Simulation summary

Crystal & Space group & System & experiment & Method & Remark & Result \\
\hline
Ruddlesden–Popper NaLaTiO$_4$(001) slab & - & Na-terminated, with O beneath, from the bulk band edges & - & DFT-r2SCAN & - & surface electron affinity 2.12 eV \\
BaY$_2$PtO$_5$(001) slab & P4/mbm & terminated by a half-occupied layer of O, with Y$_2$O beneath, from the bulk band edges & - & DFT-HSE06 & - & surface electron affinity 2.55 eV \\
HfSn$_2$S$_2$Se$_4$ & C2/m & two-dimensional structure, thickness 1 layer & - & rVV10 & - & surface electron affinity 5.79 eV \\
SrMg2As2 & P-3m1 & (10-11) surface, 16.9 Å film & - & HISS & - & surface electron affinity 2.00 eV \\
MgZr2O5 & Cmcm & (001) surface, ending in MgO over O, from the bulk band edges & - & DFT-r2SCAN & - & surface electron affinity 1.12 eV \\
C$_7$H$_7$LaN$_2$O$_8$(01$\bar{1}$) slab & P$\bar{1}$ & O-terminated, with H (out of HN), CH, O (out of HO), a half-occupied layer of C, CO, H (out of HO), N (out of HN), N and C beneath, from the bulk band edges & - & DFT-HSE06 & - & surface electron affinity 4.18 eV \\
VPS$_4$(001) slab & C2/m & terminated by 2 S, with S beneath, from the bulk band edges & - & DFT-HSE06 & - & surface electron affinity 4.67 eV \\
linnaeite (Co$_3$S$_4$) & - & (311) face, terminated by S (out of 3 S), with Co, 3 S and S beneath, from the bulk band edges & - & DFT-r2SCAN & - & surface electron affinity 5.58 eV \\
RbGdSe2 & R-3m & (10-14) surface, ending in Se over RbGd, from the bulk band edges & - & DFT-HSE06 & - & surface electron affinity 2.29 eV \\
SnGeTe2 & - & sheet & - & DFT-PBEsol & doubtful & electron affinity 3.30 eV \\
KNiPO$_4$·H$_2$O(010) slab & Pmn2$_1$ & K-terminated, with O beneath, from the bulk band edges & - & r2SCAN+U & - & surface electron affinity 0.48 eV \\
C$_{14}$H$_{12}$CdN$_8$S$_2$(001) slab & P$\bar{1}$ & H-terminated, with N beneath, from the bulk band edges & - & r2SCAN+rVV10 & - & surface electron affinity 3.78 eV \\
fergusonite TbNbO$_4$(11$\bar{1}$) slab & - & O-terminated, with Tb beneath, from the bulk band edges & - & DFT-r2SCAN & 4f levels left out & surface electron affinity 1.72 eV \\
Rb2SiAs2 & Ibam & (110) surface, ending in Rb over As, from the bulk band edges & - & DFT-HSE06 & The ionisation energy lies outside the usual range, so it may be wrong & surface electron affinity 0.18 eV \\
Ba$_3$Si$_4$(100) slab & P4$_2$/mnm & terminated by a half-occupied layer of Ba, with Si beneath, from the bulk band edges & - & DFT-HSE06 & The ionisation energy lies outside the usual range, so it may be wrong & surface electron affinity 1.54 eV \\
Ca4N2S & Cmcm & (130) surface, ending in CaS over 2 Ca, from the bulk band edges & - & DFT-r2SCAN & - & surface electron affinity 1.84 eV \\
Sr$_2$ScSbO$_6$ & - & (010) thin film, about 11 Å thick, with selenium in place of the outermost oxygen & - & DFT-HSE06 & - & electron affinity 4.95 eV \\
KNaTeO3·3H2O & #159 & (10-10) surface, terminated by 2 O over H, from the bulk band edges & - & DFT-r2SCAN & - & surface electron affinity 0.70 eV \\
LiGdCl$_4$(112) slab & I4$_1$/a & Cl-terminated, with 2 Cl beneath, from the bulk band edges & - & DFT-HSE06 & - & surface electron affinity 2.89 eV \\
BaBi$_2$O$_6$(111) slab & Fddd & O-terminated, with Ba beneath, from the bulk band edges & - & DFT-HSE06 & - & surface electron affinity 5.14 eV \\
Pb3Sn2SeTe4 & I4/mmm & (001) surface, 15.8 Å film & - & DFT (LDA) & - & surface electron affinity 4.09 eV \\
NiAs$_2$O$_6$(0001) slab & P$\bar{3}$1m & terminated by a half-occupied layer of Ni, with 3 O beneath, from the bulk band edges & - & r2SCAN+U & - & surface electron affinity 3.54 eV \\
cubic ZrO$_2$(211) slab & Fm$\bar{3}$m & terminated by O (out of ZrO$_2$), with ZrO (out of ZrO$_2$) and ZrO$_2$ beneath, from the bulk band edges & ZrO2 (phase not stated): surface electron affinity = 2.4 eV & DFT-r2SCAN & - & surface electron affinity 4.03 eV \\
In$_2$AlAs$_3$(001) slab & I$\bar{4}$m2 & terminated by a half-occupied layer of In, with As and Al beneath, from the bulk band edges & - & DFT-HSE06 & - & surface electron affinity 3.83 eV \\